Simulation summary

Formula  Space group  Theory  Result  lab value
Li2NbF6  P-31m  r2SCAN shifted to the HSE06 gap  refractive index at 589 nm (across c) 1.57; refractive index at 589 nm (along c) 1.56  -
SrHAsO4  P2/c  r2SCAN shifted to the HSE06 gap  refractive index at 589 nm (at 37° from c) 1.68; refractive index at 589 nm (along b) 1.72; refractive index at 589 nm (at 39° from a) 1.77  SrHAsO4 (phase not stated): refractive index 1.635 (at 589 nm, least principal value)
Mg2Ti3O8  P63mc  r2SCAN shifted to the HSE06 gap  refractive index at 589 nm (across c) 2.24; refractive index at 589 nm (along c) 1.98  -
NaRuO2F2  P21/c  r2SCAN shifted to the HSE06 gap  refractive index at 589 nm (perpendicular to the bc plane) 2.55; refractive index at 589 nm (along b) 3.62; refractive index at 589 nm (along c) 5.46  -
K2PmSmTe4  P2/m  r2SCAN+rVV10 shifted to the HSE06 gap  refractive index at 589 nm (perpendicular to the ab plane) 2.63; refractive index at 589 nm (along b) 2.99; refractive index at 589 nm (along a) 2.99  -
C20H18N2O8  P-1  r2SCAN+rVV10 shifted to the HSE06 gap  refractive index at 589 nm (at 31° from a) 1.51; refractive index at 589 nm (at 16° from b) 1.89; refractive index at 589 nm (at 18° from c) 2.38  -
In3ICl2  I4/mmm  r2SCAN+rVV10 shifted to the HSE06 gap  refractive index at 589 nm (across c) 2.98; refractive index at 589 nm (along c) 2.78  -
NaCd2ScCl8  P2/m  r2SCAN+rVV10 shifted to the HSE06 gap  refractive index at 589 nm (at 34° from c) 1.84; refractive index at 589 nm (at 34° from a) 1.88; refractive index at 589 nm (along b) 1.89  -
BaAt2·2H2O  C2/c  r2SCAN shifted to the HSE06 gap  refractive index at 589 nm (along c) 2.05; refractive index at 589 nm (along b) 2.08; refractive index at 589 nm (perpendicular to the bc plane) 2.08  -
Na2MgZrS4  P2/m  r2SCAN shifted to the HSE06 gap  refractive index at 589 nm (at 33° from c) 2.40; refractive index at 589 nm (at 15° from a) 2.68; refractive index at 589 nm (along b) 2.84  -
Ba2YMoO6  P21/c  r2SCAN+U shifted to the HSE06 gap  refractive index at 589 nm (perpendicular to the ab plane) 1.36; refractive index at 589 nm (along a) 1.86; refractive index at 589 nm (along b) 1.87  -
Li2Cr3WO8  Cc  r2SCAN+U shifted to the HSE06 gap  refractive index at 589 nm (at 11° from c) 2.39; refractive index at 589 nm (along b) 2.41; refractive index at 589 nm (at 12° from a) 2.44  -
silver antimony sulfide  Fdd2  r2SCAN shifted to the HSE06 gap  refractive index at 589 nm (along a) 4.20; refractive index at 589 nm (along b) 4.96; refractive index at 589 nm (along c) 4.11  -
C8H10N4NiO6S2  P-1  r2SCAN+rVV10 shifted to the HSE06 gap  refractive index at 589 nm (at 60° from b) 1.59; refractive index at 589 nm (at 32° from a) 2.02; refractive index at 589 nm (at 45° from c) 2.09  -
Cs3IrF7  P4/mbm  r2SCAN shifted to the HSE06 gap  refractive index at 589 nm (across c) 1.58; refractive index at 589 nm (along c) 1.59  -
NaAs4O6At  P6/mmm  r2SCAN+rVV10 shifted to the HSE06 gap  refractive index at 589 nm (across c) 2.30; refractive index at 589 nm (along c) 2.10  -